Simulation summary

According to r2SCAN, NbRu [P4/mmm] has an imaginary part of the interband dielectric function at 0.5 eV of 22, an imaginary part of the interband dielectric function at 0.75 eV of 22, an imaginary part of the interband dielectric function at 1 eV of 27, an imaginary part of the interband dielectric function at 1.25 eV of 24, an imaginary part of the interband dielectric function at 1.5 eV of 24 and an imaginary part of the interband dielectric function at 2 eV of 26.
At the r2SCAN level, Ca8CuN2 [C2/m] shows an imaginary part of the interband dielectric function at 3 eV of 4.5 and an imaginary part of the interband dielectric function at 5 eV of 2.1.
At the r2SCAN level, Ag2Al2Au7 [Imm2] shows an imaginary part of the interband dielectric function at 3 eV of 6.6 and an imaginary part of the interband dielectric function at 5 eV of 4.1.
According to r2SCAN, GaPd2Pt5 [Pbam] has an imaginary part of the interband dielectric function at 3 eV of 12 and an imaginary part of the interband dielectric function at 5 eV of 5.6.
At the r2SCAN level, Sc3Ir [Cmcm] shows an imaginary part of the interband dielectric function at 3 eV of 9.8 and an imaginary part of the interband dielectric function at 5 eV of 7.1.
At the r2SCAN level, Au3InY2 [Fmmm] shows an imaginary part of the interband dielectric function at 0.5 eV of 57, an imaginary part of the interband dielectric function at 0.75 eV of 59, an imaginary part of the interband dielectric function at 1 eV of 36, an imaginary part of the interband dielectric function at 1.25 eV of 21, an imaginary part of the interband dielectric function at 1.5 eV of 13 and an imaginary part of the interband dielectric function at 2 eV of 12.
According to r2SCAN, DyInMg [P-62m] has an imaginary part of the interband dielectric function at 3 eV of 13 and an imaginary part of the interband dielectric function at 5 eV of 7.2.
At the r2SCAN level, Sr3AgAu2 [Cmmm] shows an imaginary part of the interband dielectric function at 3 eV of 5.7 and an imaginary part of the interband dielectric function at 5 eV of 4.7.
According to r2SCAN, LaZn11 [I4_1/amd] has an imaginary part of the interband dielectric function at 3 eV of 18 and an imaginary part of the interband dielectric function at 5 eV of 5.0.
According to r2SCAN, Co2VZn [Fm-3m] has an imaginary part of the interband dielectric function at 0.5 eV of 17, an imaginary part of the interband dielectric function at 0.75 eV of 18, an imaginary part of the interband dielectric function at 1 eV of 30, an imaginary part of the interband dielectric function at 1.25 eV of 32, an imaginary part of the interband dielectric function at 1.5 eV of 31 and an imaginary part of the interband dielectric function at 2 eV of 32.
According to r2SCAN, Ga6MgY [P4/mmm] has an imaginary part of the interband dielectric function at 0.5 eV of 99, an imaginary part of the interband dielectric function at 0.75 eV of 83, an imaginary part of the interband dielectric function at 1 eV of 53, an imaginary part of the interband dielectric function at 1.25 eV of 51, an imaginary part of the interband dielectric function at 1.5 eV of 55 and an imaginary part of the interband dielectric function at 2 eV of 30.
At the r2SCAN level, CuNiPt2 [R-3m] shows an imaginary part of the interband dielectric function at 0.5 eV of 78, an imaginary part of the interband dielectric function at 0.75 eV of 53, an imaginary part of the interband dielectric function at 1 eV of 39, an imaginary part of the interband dielectric function at 1.25 eV of 32, an imaginary part of the interband dielectric function at 1.5 eV of 23 and an imaginary part of the interband dielectric function at 2 eV of 19.
According to r2SCAN, SrCaPt2Ga4 [Amm2] has an imaginary part of the interband dielectric function at 0.5 eV of 45, an imaginary part of the interband dielectric function at 0.75 eV of 43, an imaginary part of the interband dielectric function at 1 eV of 28, an imaginary part of the interband dielectric function at 1.25 eV of 21, an imaginary part of the interband dielectric function at 1.5 eV of 23 and an imaginary part of the interband dielectric function at 2 eV of 15.
According to r2SCAN, Au9Pd2Sr3 [Immm] has an imaginary part of the interband dielectric function at 3 eV of 10 and an imaginary part of the interband dielectric function at 5 eV of 5.0.
At the r2SCAN level, Ag2Ca5Rh2 [Cmce] shows an imaginary part of the interband dielectric function at 0.5 eV of 66, an imaginary part of the interband dielectric function at 0.75 eV of 53, an imaginary part of the interband dielectric function at 1 eV of 32, an imaginary part of the interband dielectric function at 1.25 eV of 21, an imaginary part of the interband dielectric function at 1.5 eV of 16 and an imaginary part of the interband dielectric function at 2 eV of 14.
According to r2SCAN, molybdenum has an imaginary part of the interband dielectric function at 3 eV of 25 and an imaginary part of the interband dielectric function at 5 eV of 19.
At the r2SCAN level, CoScV [Imma] shows an imaginary part of the interband dielectric function at 0.5 eV of 55, an imaginary part of the interband dielectric function at 0.75 eV of 54, an imaginary part of the interband dielectric function at 1 eV of 43, an imaginary part of the interband dielectric function at 1.25 eV of 41, an imaginary part of the interband dielectric function at 1.5 eV of 37 and an imaginary part of the interband dielectric function at 2 eV of 27.
At the r2SCAN level, AuHfZnZr [Amm2] shows an imaginary part of the interband dielectric function at 0.5 eV of 58, an imaginary part of the interband dielectric function at 0.75 eV of 44, an imaginary part of the interband dielectric function at 1 eV of 35, an imaginary part of the interband dielectric function at 1.25 eV of 24, an imaginary part of the interband dielectric function at 1.5 eV of 21 and an imaginary part of the interband dielectric function at 2 eV of 14.
At the r2SCAN level, Na2Sr2Zn [I4/mmm] shows an imaginary part of the interband dielectric function at 0.5 eV of 120, an imaginary part of the interband dielectric function at 0.75 eV of 46, an imaginary part of the interband dielectric function at 1 eV of 17, an imaginary part of the interband dielectric function at 1.25 eV of 10, an imaginary part of the interband dielectric function at 1.5 eV of 9.1 and an imaginary part of the interband dielectric function at 2 eV of 3.8.
According to r2SCAN, Hf3ScZr3 [P6_3/m] has an imaginary part of the interband dielectric function at 0.5 eV of 46, an imaginary part of the interband dielectric function at 0.75 eV of 50, an imaginary part of the interband dielectric function at 1 eV of 43, an imaginary part of the interband dielectric function at 1.25 eV of 32, an imaginary part of the interband dielectric function at 1.5 eV of 26 and an imaginary part of the interband dielectric function at 2 eV of 26.
At the r2SCAN level, AsHf4P2Sb [P-6m2] shows an imaginary part of the interband dielectric function at 0.5 eV of 58, an imaginary part of the interband dielectric function at 0.75 eV of 43, an imaginary part of the interband dielectric function at 1 eV of 35, an imaginary part of the interband dielectric function at 1.25 eV of 30, an imaginary part of the interband dielectric function at 1.5 eV of 24 and an imaginary part of the interband dielectric function at 2 eV of 15.
At the r2SCAN level, AgAuCuZn [I-4m2] shows an imaginary part of the interband dielectric function at 3 eV of 6.0 and an imaginary part of the interband dielectric function at 5 eV of 4.4.
According to r2SCAN, Sr3Mg2Ag7 [R-3m] has an imaginary part of the interband dielectric function at 3 eV of 2.1 and an imaginary part of the interband dielectric function at 5 eV of 4.0.
At the r2SCAN level, Rh2SbTi [I4/mmm] shows an imaginary part of the interband dielectric function at 3 eV of 24 and an imaginary part of the interband dielectric function at 5 eV of 8.0.
At the r2SCAN level, B3NbY [P2_1/m] shows an imaginary part of the interband dielectric function at 3 eV of 12 and an imaginary part of the interband dielectric function at 5 eV of 8.2.
According to r2SCAN, HfPt9Zn2 [P4/mmm] has an imaginary part of the interband dielectric function at 3 eV of 16 and an imaginary part of the interband dielectric function at 5 eV of 8.6.
At the r2SCAN level, Sc2Mg3Cu2 [Cmmm] shows an imaginary part of the interband dielectric function at 0.5 eV of 90, an imaginary part of the interband dielectric function at 0.75 eV of 74, an imaginary part of the interband dielectric function at 1 eV of 58, an imaginary part of the interband dielectric function at 1.25 eV of 43, an imaginary part of the interband dielectric function at 1.5 eV of 27 and an imaginary part of the interband dielectric function at 2 eV of 12.
According to r2SCAN, Y2IrPt3Al4 [P-4m2] has an imaginary part of the interband dielectric function at 0.5 eV of 68, an imaginary part of the interband dielectric function at 0.75 eV of 39, an imaginary part of the interband dielectric function at 1 eV of 31, an imaginary part of the interband dielectric function at 1.25 eV of 25, an imaginary part of the interband dielectric function at 1.5 eV of 23 and an imaginary part of the interband dielectric function at 2 eV of 16.
At the r2SCAN level, ScZn4Zr [Immm] shows an imaginary part of the interband dielectric function at 0.5 eV of 47, an imaginary part of the interband dielectric function at 0.75 eV of 35, an imaginary part of the interband dielectric function at 1 eV of 32, an imaginary part of the interband dielectric function at 1.25 eV of 20, an imaginary part of the interband dielectric function at 1.5 eV of 21 and an imaginary part of the interband dielectric function at 2 eV of 12.
At the r2SCAN level, VCoNiAl [F-43m] shows an imaginary part of the interband dielectric function at 3 eV of 22 and an imaginary part of the interband dielectric function at 5 eV of 5.8.
At the r2SCAN level, Ag2CaMg2 [I4/mmm] shows an imaginary part of the interband dielectric function at 3 eV of 3.3 and an imaginary part of the interband dielectric function at 5 eV of 2.7.
At the r2SCAN level, Hf5PdRu4 [P4/mmm] shows an imaginary part of the interband dielectric function at 0.5 eV of 62, an imaginary part of the interband dielectric function at 0.75 eV of 31, an imaginary part of the interband dielectric function at 1 eV of 36, an imaginary part of the interband dielectric function at 1.25 eV of 28, an imaginary part of the interband dielectric function at 1.5 eV of 19 and an imaginary part of the interband dielectric function at 2 eV of 18.